Mg$_8$Ag$_2$Al in #44 | r²SCAN | field gradient Vzz (Ag): 2.63 ×10²¹ V/m² | field gradient's asymmetry (Ag): 0.44 | field gradient Vzz (Al): -0.51 ×10²¹ V/m² | field gradient's asymmetry (Al): 0.29 | quadrupole coupling size (Al): 1.81 MHz | highest NQR line (Al): 0.534 MHz
KLiCu2Br4 in I222 | HSEsol | calculated smallest direct gap: 4.391 eV
Zn3Rh3O8 in R-3m | r²SCAN | states at the Fermi level per eV per atom of its element (Zn 3d): 0.015 | states at the Fermi level per eV per atom of its element (Rh 4d): 0.56 | states at the Fermi level per eV per atom of its element (O 2p): 0.12
Fm-3m HoAs(100) on I41/amd ThCl4(001) | r2SCAN+rVV10 | shortest distance across: 2.79 Å | interface dipole: -0.357 eV
Ag2MgInTe4 in I-4 | r2SCAN+rVV10 | bulk modulus: 44 GPa
HfRuI$_6$ in #162, (0001) plane strained biaxially by +0.75% | LDA | lowest optical phonon at the zone centre (negative if imaginary): -54.77 cm⁻¹
Pt$_2$AuIn in #123 | PBEsol | density of states within about 0.2 eV of the Fermi level: 0.178 states/eV per atom | mean Fermi velocity: 5.061 10⁵ m/s | shear modulus (Hill average): 67.07 GPa | Young's modulus (Hill average): 181.1 GPa | elastic constant C11: 269.2 GPa | elastic constant C12: 153.1 GPa
film of tetragonal MgF$_2$ (100) on rhombohedral NaHF$_2$ (11$\bar{2}$0) | r2SCAN+rVV10 | work of separation: 0.58 J/m² | shortest distance across: 1.93 Å | interface dipole: 1.92 eV
LaMnRuAs$_2$ in #119 | r²SCAN | band centre from the Fermi level (filled shells, Ru 4d): -2.64 eV | electrons per atom (filled shells, As 4s): 1.5 | band centre from the Fermi level (filled shells, As 4s): -11.90 eV | electrons per atom (filled shells, As 4p): 3.6 | band centre from the Fermi level (filled shells, As 4p): -4.10 eV
Ba$_2$InSn$_3$ in #8 | HSE06 (remark: doubtful: it relaxed to a cell whose proportions differ from the given one's by over 8%) | volume: 34.2 Å³ per atom
La$_4$PTe$_3$ in #166 | PET-OMat-S (machine-learned potential) | lowest optical phonon at the zone centre (negative if imaginary): 54.08 cm⁻¹
BaScHO2 in P3221 | r²SCAN | volume: 14.4 Å³ per atom
Li$_2$MnVO$_4$F in #62 | r2SCAN+U | largest atomic moment: 4.16 μB | magnetisation: 0.00 T | lead of parallel spins over the best other order: -6 meV per magnetic atom
film of hexagonal Sr (0001) on tetragonal BaHCl (001) | r2SCAN+rVV10 (remark: this method failed a lab check: work of separation) | work of separation: 0.341 J/m²
ordered CaPtIn$_{0.5}$Ga$_{1.5}$ in #8 | r²SCAN | elastic constant (C44): 64.3 GPa | elastic constant (C55): 34.6 GPa | elastic constant (C66): 30.0 GPa | elastic constant (C15): -3.5 GPa | elastic constant (C25): 2.9 GPa | elastic constant (C35): -2.8 GPa
C$_{16}$H$_{11}$N$_4$O$_3$Re in #2 | r2SCAN+rVV10 shifted to the HSE06 gap | refractive index at 589 nm (at 43° from c): 1.85 | refractive index at 589 nm (at 33° from b): 2.07 | refractive index at 589 nm (at 36° from a): 2.23
FeCuC in #12 | r²SCAN (remark: the magnetic order is undecided) | largest atomic moment: 2.83 μB | magnetisation: 0.94 T | size of the spin polarisation at Fermi level: 37 % | lead of parallel spins over the best other order: 0.0 meV per magnetic atom
CaCdBi in I4/mmm | PBEsol | formation energy: -0.51 eV per atom
VNi$_6$Ge in #123 | r²SCAN | mean Bader basin volume (V): 9.0 Å³ | mean Bader basin volume (Ni): 11.0 Å³ | mean Bader basin volume (Ge): 12.7 Å³
BaMg2CrH8 in P-3m1 | r²SCAN | nearest neighbours (Cr–H): 1.68 Å | nearest neighbours (Mg–H): 1.91 Å | nearest neighbours (Ba–H): 2.82 Å
La$_2$Y$_2$Si$_2$O in #139 | r²SCAN | plasma frequency: 2.41 eV | rms Fermi velocity: 3.55 ×10⁵ m/s | resistivity times mean free path: 32.0 ×10⁻¹⁶ Ω m² | lowest plasma frequency: 1.83 eV | highest plasma frequency: 2.65 eV | resistivity times mean free path along best axis: 27.5 ×10⁻¹⁶ Ω m²
Cs$_3$Ac$_2$NpTe$_6$ in #12 | r2SCAN+rVV10 | other spins edge below the valence band top: 0.70 eV | other spins edge above the conduction band bottom: 0.12 eV
YAgZrS$_4$ in #74 | r²SCAN | elastic constant (C44): 31.0 GPa | elastic constant (C55): 33.1 GPa | elastic constant (C66): 16.8 GPa
L12 Fe$_3$Pt | PBEsol | calculated band gap: 0.00 eV
BaPd$_6$Ga$_{12}$ in #166 | r²SCAN | unscreened plasma energy of free electrons: 2.78 eV | least unscreened plasma energy over polarisations: 2.68 eV | lowest plasmon: 13.37 eV | plasmonic quality −ε1/ε2 at 633 nm: 0.29 | sunlight absorbed by an opaque piece: 35 % | daylight through a 10 nm film: 17 %
ordered Mg$_{0.5}$Cd$_{0.5}$Te in #115 | r2SCAN+rVV10 | formation energy: -0.77 eV per atom
CdZnTe2 in P3m1, (11-20) surface, ending in CdZnTe2 over CdZnTe2, from the bulk band edges | r2SCAN+rVV10 | surface ionization energy: 5.27 eV
rocksalt aluminum nitride, nitrogen on the aluminum site, growth conditions giving the lowest defect formation energy | r2SCAN with HSE06 band edges | formation energy with Fermi level in mid gap: 6.60 eV
D022 TaNi$_3$ in #139, (100) plane strained biaxially by -2.4% | r²SCAN | lowest optical phonon at the zone centre (negative if imaginary): 176.4 cm⁻¹
PrPtSn in Pnma | r²SCAN (remark: 4f levels left out) | calculated band gap with spin-orbit coupling: 0.00 eV
V$_2$Ru$_3$Zn in #123, -2.4% strain along the [001] axis, no transverse cell relaxation | PBEsol | calculated band gap: 0.00 eV
BaUI$_6$ in #9 | r2SCAN+rVV10 | mean Bader basin volume (Ba): 30.0 Å³ | mean Bader basin volume (U): 21.9 Å³ | mean Bader basin volume (I): 51.7 Å³